Calculated properties

* Rb2KIrF6 in C2/m: r²SCAN me* (DOS) 6.7 m0, conduction-band effective DOS at room temperature 4.3e+20 cm⁻³, energy of the next conduction band above the lowest one 0.06 eV, mh 36 m0, effective hole mass for density of states calculations 43 m0, NV (300 K) 7.1e+21 cm⁻³